First-principles data

## orthorhombic ZnTeO3 [Pbca]
r²SCAN shifted to the HSE06 gap results
index of refraction for a-polarized light (589 nm): 2.07
index of refraction along b at a wavelength of 589 nm: 2.10
index of refraction for c-polarized light (589 nm): 1.95